At the spin-polarised G0W0 from HSE06 (with r2SCAN+U's spin-orbit coupling added) level, Li2Mn3F8 [R-3m] (start: HSE06) shows a fundamental gap from one-shot GW on top of HSE06 including spin–orbit effects of 7.28 eV, an energy separation between spin-up and spin-down conduction band minima from one-shot GW on HSE06 with spin-orbit interaction of 0.62 eV and a HSE06+G0W0+SOC energy of the lowest empty d level relative to the conduction band minimum of 2.40 eV.